Computed values

compound	symmetry	method	peak figure of merit with holes at 600 K for the lattice scaled from 300 K
wurtzite-stannite copper cadmium germanium sulfide	Pmn2$_1$	derived from AMSET without the carriers' screening of phonons (r²SCAN's bands fitted to HSE06's, with spin-orbit coupling), and from the phonons' Boltzmann equation (r²SCAN)	0.335
wurtzite-stannite copper zinc silicon selenide	-	derived from AMSET without the carriers' screening of phonons (r²SCAN's bands fitted to HSE06's, with spin-orbit coupling), and from the phonons' Boltzmann equation (r²SCAN)	0.186
BiBO3	P21/c	derived from AMSET without the carriers' screening of phonons (r²SCAN's bands fitted to HSE06's, with spin-orbit coupling), and from the phonons' Boltzmann equation (r²SCAN)	0.078
ScInS3	Cmc21	derived from AMSET without the carriers' screening of phonons (r²SCAN's bands fitted to HSE06's, with spin-orbit coupling), and from the phonons' Boltzmann equation (r²SCAN+rVV10)	0.082